First-principles data

Crystal  Space group  Case  Functional  Remark  Result
La8 O26 Si5 Sr2 Ti1(100) surface  P1, no. 1  -  r²SCAN  may be polar  γ_surf 1.70 J m⁻²
Cl6 Pd1 Se2  C2/c, no. 15  -  r2SCAN+rVV10  -  mean net atomic charge of Pd from Bader analysis 0.46 e; mean net atomic charge of Se from Bader analysis 0.82 e; mean net atomic charge of Cl from Bader analysis -0.35 e
amorphous As15Se85  -  -  r2SCAN+rVV10  a learned potential made the glass  harmonic heat capacity at 500 K 0.313 kJ/(kg K); harmonic heat capacity at 600 K 0.314 kJ/(kg K)
Ga9 Ir3 Zr2  Cmcm, no. 63  193Ir Mössbauer spectrum  r²SCAN  -  average Mössbauer isomer shift (IS) referenced to iridium metal -0.41 mm/s
Au1 Cu3  Pmmn, no. 59  -  r²SCAN  -  interband imaginary permittivity ε″ at 3 eV 7.6; interband imaginary permittivity ε″ at 5 eV 4.7
Co1 O6 Y3  Cmc21, no. 36  -  r2SCAN+U  -  mass density 5.28 g cm⁻³
stibivanite (VSb2O5)  C2/c  -  r2SCAN+U  -  size of the spin moment per vanadium atom with spin-orbit interaction included 0.69 μB
B1 Ga1 In2 P4  Pm, no. 6  -  GGA-PBEsol  -  softest optical mode frequency at q = 0 (negative if unstable) 56.89 cm^-1
C2H10CeCl3O3  P-1  -  r2SCAN+rVV10  -  splitting between the top valence band and the next same-spin band 0.01 eV; absolute VBM↑–VBM↓ separation 2.68 eV
SrSnTeO6  P312  In substituting for Sn, 1 in 6  PBEsol+D3(BJ)  -  calculated maximum gap around the Fermi energy 2.637 eV; calculated energy of the lowest unoccupied state relative to the highest occupied state 0.000 eV
Bi1 Lu1 O3  R3c, no. 161  antimony-for-bismuth substitution (Sb(Bi)), Sb doping level: 12.5%  HSE  -  lattice parameter a 6.026 angstrom; c 15.31 angstrom; average distance from the dopant site to its 6 nearest neighbors 2.476 angstrom; ΔV_atom/V_atom 2.239 %
alpha-zinc diphosphide  P43212, no. 96  self-trapped hole  r²SCAN  no self-trapped carrier was found  self-trapping energy 0.00 eV